TiTaMo (space group Cm)
functional: r²SCAN
plasma energy ħω_p: 4.05 eV
rms band velocity at the Fermi level: 3.02 ×10⁵ m/s
ρλ: 10.0 ×10⁻¹⁶ Ω m²
min. plasma freq.: 3.79 eV
largest intraband plasma frequency: 4.42 eV
resistivity–mean free path product along the best axis: 8.93 ×10⁻¹⁶ Ω m²